First-principles data

β-FeB [Pnma, No. 62] by PBEsol -> unit cell volume (8 atoms) 61.68 Å³
SnCaPBr [R3m, No. 160] by r²SCAN+rVV10 -> cell volume (hexagonal axes) 339.8 Å³, number of formula units Z 3
Pb4S2SeTe [Pm, No. 6] by optB86b-vdW -> volume of the conventional unit cell (8 atoms) 237.5 Å³, volume per atom 29.69 Å³
Au4Cl3Br [P4/mmm] by PBEsol -> cell volume 153.1 Å³, number of atoms in the cell 8, volume per atom 19.13 Å³
NbPTe [Immm, No. 71] by r²SCAN+rVV10 -> volume of the unit cell (12 atoms) 238.6 Å³
Ni2PtMo [I-4m2, No. 119] by AM05 -> volume of the unit cell 100.8 Å³, number of atoms in the cell 8, volume per atom 12.59 Å³
zinc-blende AlP [F-43m] by PBE -> unit cell volume 168.7 Å³, number of formula units Z 4
CuPtBa2 [P63/mmc, No. 194] by PBEsol -> conventional cell volume (8 atoms) 279.0 Å³
Cu5Pd [Cmmm, No. 65] by SevenNet-l3i5 (machine-learned potential) -> cell volume V (Z = 2) 149.7 Å³, volume per atom 12.47 Å³
NaCl-type CdTe by PET-OMat-S (machine-learned potential) -> volume of the unit cell (8 atoms) 230.9 Å³
Ge3S2Se [P-3m1, No. 164] by r2SCAN -> volume of the conventional unit cell (6 atoms) 122.5 Å³
Ga4Sr [I4/mmm, No. 139] by PBEsol -> unit cell volume (10 atoms) 205.8 Å³
ZrRb2Br6 [Fm-3m, No. 225] by PBEsol -> unit cell volume (Z = 4) 1198 Å³
Na2LiVS2Se2 [P2] by PBEsol -> volume of the conventional unit cell (8 atoms) 285.0 Å³
AlLiK2H3F3 [R3m, No. 160] by r²SCAN+rVV10 -> unit-cell volume (hexagonal axes, Z = 3) 352.8 Å³, volume per atom 11.76 Å³
TiTa2Mo [P4/mmm] by LAK -> cell volume (Z = 1) 71.99 Å³, volume per atom 18.00 Å³
AuTi3 [P4/mmm, No. 123] by r2SCAN -> unit-cell volume 68.10 Å³, number of formula units Z 1
Na3SeS2 [P4/mmm] by MACE-MPA-0 (machine-learned potential) -> volume of the unit cell (6 atoms) 121.1 Å³
ZnAuYLa [F-43m, No. 216] by MS2 -> unit cell volume (Z = 4) 390.7 Å³
SnZnO2 [P4mm, No. 99] by PBE+D3(BJ) -> conventional cell volume 67.00 Å³, number of atoms in the cell 4
Pd8MgTe2 [C2/m, No. 12] by r2SCAN -> cell volume V 372.2 Å³, number of formula units Z 2
Zr2Mg7S11 [Immm, No. 71] by PBEsol -> unit cell volume (Z = 2) 774.4 Å³, volume per atom 19.36 Å³
Pb6S5Se [C2/m] by r²SCAN+SOC -> cell volume V (24 atoms) 646.7 Å³
δ-NbN by AM05 -> cell volume V (8 atoms) 84.26 Å³, volume per atom 10.53 Å³